DFT results

Sc3ZrC2S2 (space group P3m1); r²SCAN; formation energy from the elements -1.55 eV/atom
RbSmO₂ (space group R3̄m); BEEF-vdW; D(E) averaged from about 0.2 eV below to about 0.2 eV above EF 1.168 states/eV per atom; average band velocity magnitude at EF 0.598 10⁵ m/s; spin polarisation near the Fermi level 100 %; maximum atom-resolved spin moment 5.054 μ_B
C₂H₂N₆ (space group P2₁/c); r2SCAN+rVV10; electron DOS effective mass 7.0 m_e; NC (300 K) 4.7e+20 per cm³; energy separation between the two lowest conduction bands 0.00 eV; hole effective mass mp* 2.9 m_e; mh* (DOS) 7.1 m_e; NV (300 K) 4.7e+20 per cm³
Pt₈Al (space group I4/mmm); PBEsol; atomic volume 14.8 Å3/atom